Calculated properties

[r2SCAN+rVV10] Pa3ScNa4Se8 [R-3m]: average Na Bader charge = 0.86 e, average Sc Bader charge = 1.74 e, average Pa Bader charge = 1.85 e, average Se Bader charge = -1.34 e
[HSE06 + spin-orbit coupling] Hg0.3125Zn0.125Mg0.5625S/ZnCdSe (68.75% Zn), strained to GaAs (001): conduction band step from Hg0.3125Zn0.125Mg0.5625S to Zn0.6875Cd0.3125Se = 0.161 eV, valence band step from Zn0.6875Cd0.3125Se to Hg0.3125Zn0.125Mg0.5625S = -0.809 eV, computed energy gap of Hg0.3125Zn0.125Mg0.5625S = 2.54 eV, computed energy gap of Zn0.6875Cd0.3125Se = 1.89 eV
[r2SCAN+rVV10] Pm-3m LaZn(100) on Pnma SrGd2O4(001): minimum interfacial distance = 1.96 angstrom, interfacial dipole = 1.99 eV
[HSE06] V2Ni2SrO8 [R-3]: largest absolute integrated magnetization in any Ni atomic sphere = 1.70 Bohr magnetons
[optB88-vdW] CS2 [Cmce]: V/N = 25.1 Å^3/atom
[r2SCAN+rVV10] Sn5SbSe7 [Cmcm], 121Sb Mössbauer spectrum: isomeric shift of Sb referred to InSb = -7.07 mm/s, eQV_zz(Sb) = 3.44 mm/s, EFG tensor eigenvalue V_zz for Sb = -7.84 ×10²¹ V/m², EFG asymmetry parameter η at the Sb site = 0.01
[HSE06+D3] TeS2 [R-3m]: V/N = 25.3 Å^3/atom
[r2SCAN+U] VMgAs2O7 [P2_1/c]: hull distance = 70 meV per atom, density = 3.99 g/cm^3
[r2SCAN] In3PdY2 [Pmm2]: V/N = 23.9 Å^3/atom
[r2SCAN] Pd3La2Si2 [C2/m]: bulk modulus B = 96 GPa
[r2SCAN] Ni6GaSn [P4/mmm]: stiffness coefficient c11 = 274 GPa, stiffness coefficient c12 = 150 GPa, stiffness coefficient c13 = 156 GPa, stiffness coefficient c33 = 261 GPa, stiffness coefficient c44 = 118 GPa, stiffness coefficient c66 = 118 GPa
[r2SCAN] AgPtBa [P-6m2]: V/N = 27.3 Å^3/atom
[r2SCAN+rVV10] SnZnCu2Te2Se2 [C2]: EFG tensor eigenvalue V_zz for Cu = -1.32 ×10²¹ V/m², EFG asymmetry parameter η at the Cu site = 0.19, unsigned quadrupole coupling constant (QCC) of Cu = 7.03 MHz, Cu NQR frequency ν_NQR (highest line) = 3.54 MHz, EFG tensor eigenvalue V_zz for Zn = -0.72 ×10²¹ V/m², EFG asymmetry parameter η at the Zn site = 0.50
[r2SCAN + spin-orbit coupling] TaS3 [P21/m], electrons (remark: The undoped crystal's own electrons and holes change the coefficient by 10 μV/K or more up to 10¹⁹ per cm³ at 300 K, up to 10²⁰ at 600 K and up to 10²⁰ at 900 K, and the second set's often at heavier doping and lower temperature too. Those values hang on the gap, and on giving electrons and holes the same relaxation time. r2SCAN usually makes a gap too narrow. HSE06 gives these bands a gap of 0.49 eV): (S²σ/τ)_max at room temperature = 4.6 ×10¹⁰ W/(m K² s), (S²σ/τ)_max at T = 600 K = 10 ×10¹⁰ W/(m K² s), (S²σ/τ)_max at T = 900 K = 11 ×10¹⁰ W/(m K² s)
[r2SCAN+rVV10 and r2SCAN] Bi5AgSe8 [F-43m]: mean energy of the longitudinal polar phonons = 19 meV
[r2SCAN] ReK2F6 [P-3m1]: net magnetic moment μ = 0.00 μB/atom
[r2SCAN+rVV10] Zr2HgI4 [C2/m]: EFG tensor eigenvalue V_zz for Zr = -2.35 ×10²¹ V/m², EFG asymmetry parameter η at the Zr site = 0.19, unsigned quadrupole coupling constant (QCC) of Zr = 10.0 MHz, Zr NQR frequency ν_NQR (highest line) = 2.98 MHz
[r2SCAN] AlZnNi4 [C2/m]: V/N = 11.2 Å^3/atom
[r2SCAN] Be3CoS4 [P-43m], temperature: 300: relative weight of four-phonon processes in the scattering of heat-conducting phonons at room temperature (r2SCAN Boltzmann transport) = 5.4 %, MFP below which phonons contribute 50% of κ_lat at room temperature (r²SCAN, BTE) = 193.3 nm
[r2SCAN+rVV10] ThCe3K4S8 [R-3m]: Th–S nearest-neighbor distance = 2.82 angstrom, Ce–S nearest-neighbor distance = 2.87 angstrom, K–S nearest-neighbor distance = 3.18 angstrom
[r2SCAN] InNi2Zr2 [P4/mbm], (110) slab, outermost layer 2 In, subsurface Zr and, on the other side, outermost layer Zr, subsurface Ni: surface energy averaged over both terminations = 1.90 J m⁻², mean tensile surface stress τ (in-plane average) = 1.4 N/m
[r2SCAN] Ta4MgSe8 [C2/m]: hull distance = 52 meV per atom, cohesive energy E_c = 5.12 eV per atom, density = 7.94 g/cm^3, formation energy with SOC = -0.982 eV per atom
[r2SCAN+rVV10 and r2SCAN] CdMgSe2 [Cm]: frequency of the most intense Raman mode = 55 cm^-1, area fraction of the most intense Raman line in per cent = 46, Raman efficiency of the strongest peak = 210 ×10⁻⁹ per cm per sr, total Raman scattering efficiency = 450 ×10⁻⁹ per cm per sr, average electronic dielectric constant = 5.17
[r2SCAN+rVV10] C16H7CuN9 [P-1]: EFG tensor eigenvalue V_zz for Cu = -14.7 ×10²¹ V/m², EFG asymmetry parameter η at the Cu site = 0.02, unsigned quadrupole coupling constant (QCC) of Cu = 78.1 MHz, Cu NQR frequency ν_NQR (highest line) = 39.0 MHz